Simulation summary

compound & symmetry & case & functional & remark & calculated Kane energy E_P of the lowest direct interband transition [eV] \\
\hline
Ge2O3Se & C2 & - & r2SCAN & - & 0.74 \\
Ca2TmNbO6 & Imm2 & gap: HSE06, wavelength: 193, thickness: 500 & r2SCAN & 4f levels left out & 0.01 \\